Calculated properties

formula & symmetry & theory & remark & magnetic moment [μB per formula unit] \\
\hline
C14 ScFe2 & - & LDA & - & 2.00 \\
orthorhombic RuSbAs & Pmn21, No. 31 & r2SCAN+rVV10 & - & 0.00 \\
Cs2NiF6 & Fm-3m & r2SCAN & - & 0.00 \\
B1 YBi & - & PBEsol & - & 0.00 \\
rhombohedral Ac-Os compound Ac3Os & R-3c, No. 167 & r2SCAN & - & 0.00 \\
LaPd6ThS8 & Pm-3 & PBEsol & - & 0.00 \\
CsKAl6O4N4 & P-421m & r2SCAN+rVV10 & - & 0.00 \\
orthorhombic sodium gold phosphide Na2AuP & Cmcm, No. 63 & r2SCAN & - & 0.00 \\
Zn2GaO2N & P63mc & HSE06 & - & 0.00 \\
cubic Mn-Fe-Ga compound MnFeGa2 & Fm-3m, No. 225 & WC & another spin order may be lower & 3.10 \\
rhombohedral iron oxide Fe3O4 & R-3m, No. 166 & r2SCAN+U+rVV10 & - & 0.00 \\
C15 ZrFe2 & - & revPBE+D3 & - & 2.98 \\
tetragonal Ti-Ag-Zn-Ga compound Ti4Ag7Zn2Ga3 & P4/mmm, No. 123 & r2SCAN+rVV10 & - & 0.00 \\
orthorhombic LaVO3 & - & PBEsol & other calculations of this phase find no net moment & 2.0 \\
trigonal Co2NBr & P3m1, No. 156 & PBEsol & doubtful; another spin order may be lower & 0.97 \\
Ca2NiAs2 & Cmc21 & r2SCAN & - & 0.00 \\
tetragonal Co-Pt-Pd compound CoPt12Pd3 & P4/mmm, No. 123 & r2SCAN & another spin order may be lower & 5.22 \\
triclinic MoHC2O3Cl6 & P-1, No. 2 & r2SCAN+U+rVV10 & - & 1.00 \\
double perovskite Ba2MgTeO6 & - & r2SCAN+rVV10 & - & 0.00 \\
orthorhombic Fe-Ag-Ga compound Fe3Ag3Ga2 & Pmmm, No. 47 & PBE & another spin order may be lower & 7.23 \\
RbReO4 & I41/a & r2SCAN & - & 0.00 \\
triclinic barium tin oxide BaSn2O5 & P-1, No. 2 & HSE06 & - & 0.00 \\
Li8Zr2N5 & Imm2 & r2SCAN & - & 0.00 \\
CoFeAl4 & P4/mmm & LDA & - & 0.21 \\